Simulation summary

Within r²SCAN, Pd3Te8 (R-3) is found to have a unit cell volume (hexagonal axes) of 846.1 Å³ and a number of formula units Z of 3. Within HSE, Zr2CoIr3In2 (C222, no. 21) is found to have a unit cell volume (16 atoms) of 264.8 Å³. Ti3Hf3C4 (P3m1) was studied in GGA-PBEsol, where its unit cell volume equals 135.8 Å³, its number of formula units Z equals 1 and its volume per atom equals 13.58 Å³. Within HSE, Ti2NbCo (Cmmm, no. 65) is found to have a unit cell volume (8 atoms) of 120.6 Å³. Within r²SCAN, Ti3Mo3C2N4 (P-3m1, no. 164) is found to have a unit cell volume of 121.9 Å³ and a number of atoms in the cell of 12. CaY2Ag2 (P4/mbm) was studied in r²SCAN, where its unit cell volume (10 atoms) equals 269.4 Å³. Pt5Si3 (Imm2, no. 44) was studied in r²SCAN, where its unit cell volume equals 265.9 Å³, its number of formula units Z equals 2 and its volume per atom equals 16.62 Å³. SnSi5N8 (F-43m) was studied in r²SCAN, where its unit cell volume (56 atoms) equals 506.7 Å³ and its volume per atom equals 9.048 Å³. GaAl2PAs2 (P3m1, no. 156) was studied in LDA, where its unit cell volume equals 130.7 Å³ and its number of atoms in the cell equals 6. CsBiS2 (P2_1/c, no. 14) was studied in r²SCAN, where its unit cell volume (Z = 4) equals 605.0 Å³. Within SCAN+rVV10, Ca2MgSe3 (Immm, no. 71) is found to have a unit cell volume (12 atoms) of 289.1 Å³ and a volume per atom of 24.09 Å³. Within SOGGA, Ni3S2 (Cmcm, no. 63) is found to have a unit cell volume of 231.0 Å³, a number of atoms in the cell of 20 and a volume per atom of 11.55 Å³. Within GGA-PBEsol, Au2S (Pn-3m, no. 224) is found to have a unit cell volume (Z = 2) of 143.5 Å³. Zr5Ru (P4/mmm, no. 123) was studied in r2SCAN+rVV10, where its unit cell volume equals 126.2 Å³ and its number of atoms in the cell equals 6. MgFe3B8O16 (C2) was studied in r2SCAN+U, where its unit cell volume equals 451.9 Å³ and its number of atoms in the cell equals 56. MgAuCl3 (R-3, no. 148) was studied in HSE, where its unit cell volume (hexagonal axes) equals 740.1 Å³ and its number of atoms in the cell equals 30.